DFT results

CuO (copper monoxide) in C2/c, no. 15, transition: Néel by HSE06 fit to orders, Monte Carlo => Néel temperature from HSE06 energy mapping 102 K [measured: CuO (phase not stated): Néel temperature 230 K (bulk, upper of two antiferromagnetic transitions)]